Calculated properties

| compound | space group | system | functional | result |
|---|---|---|---|---|
| ordered In$_{0.5}$Ga$_{0.5}$P$_{0.5}$Sb$_{0.5}$ | P4mm | lattice fixed to that of InGaAsSb | PBEsol | calculated E$_{gap}$ 0.00 eV |
| Li$_4$SiS$_4$ | P4$_2$/nmc | - | HSE06 | calculated lowest direct bandgap 4.92 eV |